First-principles data

Cu6InO8 in Fm-3m by vdW-DF3-opt1 => unit cell volume 762.5 Å³, number of atoms in the cell 60
Cs2NiCl5 in I4mm by r2SCAN => unit cell volume 527.5 Å³, number of formula units Z 2, volume per atom 32.97 Å³
TaMoRuCo2Rh3 in Pm by SOGGA => unit cell volume (8 atoms) 104.8 Å³
Na2ZnPH in P21/m by r2SCAN => unit cell volume (Z = 2) 169.4 Å³
Zr2SiO6 in P-1 by r2SCAN => unit cell volume 192.2 Å³, number of atoms in the cell 18
Mg3ZnO4 in P-43m by WC => unit cell volume 96.55 Å³, number of formula units Z 1
BaAlIn3 in I4mm by PET-OMAD-S (machine-learned potential) => unit cell volume (10 atoms) 274.0 Å³, volume per atom 27.40 Å³
Cu(NH3)2Br in C2/c by r2SCAN+rVV10 => unit cell volume (40 atoms) 434.4 Å³
LiIrPtAl in R3m by r2SCAN => unit cell volume (hexagonal axes, 24 atoms) 310.8 Å³
B1 sodium hydride by PBEsol => unit cell volume (8 atoms) 110.0 Å³
Cu2InO4 in I4_1/a by r2SCAN => unit cell volume (28 atoms) 288.0 Å³
Zr2AuAg in Pmma by PBEsol => unit cell volume (8 atoms) 154.6 Å³, volume per atom 19.32 Å³
Ba4YLu3O10 in C2 by r2SCAN+D3(BJ)-ATM => unit cell volume (36 atoms) 643.6 Å³
Ga4GeO4 in I-4 by r2SCAN => unit cell volume (Z = 2) 280.9 Å³
Cu4AuBi in F-43m by r2SCAN => unit cell volume 360.0 Å³, number of atoms in the cell 24, volume per atom 15.00 Å³
TbInTa2O8 in P2 by r2SCAN => unit cell volume 149.4 Å³, number of formula units Z 1, volume per atom 12.45 Å³
Ag8Al7TaO16 in P-3m1 by r2SCAN => unit cell volume 373.8 Å³, number of atoms in the cell 32, volume per atom 11.68 Å³
TiIrCdAl in F-43m by r2SCAN => unit cell volume (16 atoms) 251.3 Å³
YCoHfN3 in Cm by r2SCAN => unit cell volume (Z = 2) 136.9 Å³, volume per atom 11.41 Å³
VNb2GeSi5 in I4mm by PBE => unit cell volume 260.9 Å³, number of formula units Z 2, volume per atom 14.49 Å³
α-strontium phosphate by r2SCAN => unit cell volume (hexagonal axes) 498.4 Å³, number of formula units Z 3
Ga3N2 in P-4m2 by r2SCAN => unit cell volume 520.4 Å³, number of atoms in the cell 40
Mo2Sn3Te10 in C2/m by PBEsol => unit cell volume (30 atoms) 847.2 Å³, volume per atom 28.24 Å³
Y2CoSn3 in Cm by r2SCAN => unit cell volume 279.5 Å³, number of formula units Z 2